Pnma NiGe(001) on Fm-3m HoN(100) by r²SCAN+rVV10 (remark: this method failed a lab check: work of separation) → ideal work of separation (W_sep) 1.76 J/m2
Li2Se (110) grown on B6As (10-11) by r²SCAN+rVV10 → ideal work of separation (W_sep) 1.02 J/m2, shortest nearest-neighbor distance across the interface 2.11 Å, potential step due to the interface dipole -2.05 eV